Calculated properties

Zn in place of Ge or Si at the interface of Si0.75Ge0.25 on Si(001) (0.84×10¹⁴ per cm²) was studied in r²SCAN (remark: the alloy is an ordered stand-in), where its segregation energy from bulk Si equals -0.25 eV and its dopant energy at the interface relative to that in bulk Si0.75Ge0.25 equals 0.05 eV. interfacial Zn occupying an Ga-or-In site in the TiN(001)/In0.5Ga0.5As(001) contact (2D concentration of 0.72×10¹⁴ atoms per cm²) was studied in r²SCAN (remark: an idealized interface; this method failed its lab check on Si and Ge), where its dopant energy at the interface relative to that in bulk In0.5Ga0.5As equals -0.35 eV. Within r²SCAN, Te_Si at the NiSi(010)/Si(001) interface (2D concentration of 0.84×10¹⁴ atoms per cm²) (remark: a nearly equal site gives another shift; an idealized interface; this method failed its lab check) is found to have a segregation energy from bulk Si of -1.37 eV, a dopant energy at the interface relative to that in bulk NiSi of -1.38 eV and an electron barrier change due to interface doping, Φ_Bn(doped) − Φ_Bn(clean) of -0.21 eV. N_Si at the NiSi2(110)/Si(110) interface (2D concentration of 1.59×10¹⁴ atoms per cm²) was studied in HSE06 (remark: another sort of site lies lower; a lone dopant may differ; an idealized interface; the same calculation in r2SCAN failed its lab check), where its dopant energy at the interface relative to that in bulk NiSi2 equals -1.26 eV. In replacing Ge or Si at the interface between Ge and the Si(001) substrate (2D concentration of 1.69×10¹⁴ atoms per cm²) was studied in r²SCAN, where its segregation energy from bulk Si equals -0.53 eV, its segregation energy from bulk Ge equals 0.08 eV and its transfer energy from bulk Si to bulk Ge equals -0.61 eV.